Calculated properties

With r2SCAN, we obtain for Cs2TeO3 (P-3m1) a unit cell volume of 322.0 Å³ and a number of atoms in the cell of 12.
Calculations on Li₂BaGeSTeSe₂ (Cm) with HSE06 yield a unit cell volume of 425.9 Å³ and a number of atoms in the cell of 16.
Calculations on PdCu₄Sn (F4̄3m) with r2SCAN yield a unit cell volume of 327.9 Å³, a number of atoms in the cell of 24 and a volume per atom of 13.66 Å³.
With PBEsol, we obtain for MgMn₃AuSn (R3m) (remark: not the ground state; doubtful) a unit cell volume (hexagonal axes) of 264.6 Å³, a number of formula units Z of 3 and a volume per atom of 14.70 Å³.
Calculations on Sc2Pd3In2 (R-3m) with HSE06 yield a unit cell volume (hexagonal axes) of 403.5 Å³ and a number of atoms in the cell of 21.
Calculations on bromellite (BeO) with LDA yield a unit cell volume of 27.09 Å³ and a number of formula units Z of 2.
With SevenNet-0 (machine-learned potential), we obtain for InGaN2 (P63mc) a unit cell volume of 104.7 Å³ and a number of atoms in the cell of 8.
Calculations on CdAs2 (I4122) with PET-OMat-S (machine-learned potential) yield a unit cell volume of 319.7 Å³, a number of atoms in the cell of 12 and a volume per atom of 26.64 Å³.
Calculations on InB4PSb4 (I-4) with r2SCAN yield a unit cell volume of 382.7 Å³, a number of atoms in the cell of 20 and a volume per atom of 19.13 Å³.
Calculations on HfSiO₄ (I4₁md) with PBEsol yield a unit cell volume of 243.0 Å³ and a number of atoms in the cell of 24.
Calculations on RuB (P6₃/mmc) with PBEsol yield a unit cell volume of 39.80 Å³ and a number of atoms in the cell of 4.
Calculations on Ce3Si2S8Br (C2/c) with r2SCAN yield a unit cell volume of 1346 Å³ and a number of atoms in the cell of 56.
Calculations on Na₂TiSe₃ (P2₁/m) with r2SCAN yield a unit cell volume of 269.6 Å³, a number of formula units Z of 2 and a volume per atom of 22.47 Å³.
Calculations on chalcopyrite MgSnAs₂ with PET-OMAD-S (machine-learned potential) yield a unit cell volume of 441.2 Å³ and a number of atoms in the cell of 16.
With PET-OMat-S (machine-learned potential), we obtain for Ca2Mg3Cu2 (C2/m) a unit cell volume of 321.2 Å³ and a number of atoms in the cell of 14.
Calculations on W₅TaNi₂ (P4̄m2) with r²SCAN+rVV10 yield a unit cell volume of 117.9 Å³, a number of formula units Z of 1 and a volume per atom of 14.73 Å³.